* Bi3InSe6 (R3m): HSE06 + SOC electron effective mass along the lightest direction 0.15 m₀, me* (heaviest direction) 0.49 m₀, electron density-of-states effective mass 0.21 m₀, 300 K effective density of conduction-band states NC 2.5e+18 cm⁻³, effective mass of a hole (m*h) 0.37 m₀, hole effective mass along the lightest direction 0.36 m₀